Simulation summary

[DFT-HSE06] Ag2Al2Se3S (C2), (001) surface, ending in Se over Al, from the bulk band edges: surface electron affinity = 4.04 eV
[DFT-r2SCAN] HgSbAs (P3m1, #156), (11-20) slab, slab thickness = 4.0 Å: surface electron affinity = 4.41 eV
[DFT-HSE06] platinum diselenide (R-3m, #166), (0001) slab, Se termination above Pt, Se and Se, from the bulk band edges: surface electron affinity = 4.67 eV
[DFT-HSE06] Ti2Ru3As2 (R3m), (10-11) surface, ending in Ti over Ru, As, Ru, Ti and Ru, from the bulk band edges: surface electron affinity = 2.35 eV
[DFT-HSE06] CuPt2S4 (P2/m), (010) surface, ending in Pt over 2 S, from the bulk band edges: surface electron affinity = 4.71 eV
[N12] LiBeN (P21/c), (001) surface, 9.4 Å film: surface electron affinity = 3.17 eV
[DFT-HSE06] SrRu2O6 (P63/mcm), (10-12) surface, ending in 2 O over Ru, from the bulk band edges: surface electron affinity = 4.77 eV
[DFT-r2SCAN] GaSF, Cd-for-Ga substitution in a sheet, 1 of 12 replaced (remark: doubtful): electron affinity = 8.49 eV
[DFT-r2SCAN] palladium pyrophosphate (C2/c, #15), (100) slab, half a plane of Pd termination above O, from the bulk band edges: surface electron affinity = 5.29 eV
[DFT-r2SCAN] GeSc2Te4 (I-4m2, #119), (100) slab, slab thickness = 8.7 Å: surface electron affinity = 4.14 eV
[DFT-HSE06] BeAg2SiTe4 (I-4, #82), (001) slab, half a plane of AgBe termination above 2 Te, from the bulk band edges: surface electron affinity = 4.04 eV
[DFT-HSE06] Sr4CaTe5 (I4/mmm), (110) surface, 13.1 Å film: surface electron affinity = 2.41 eV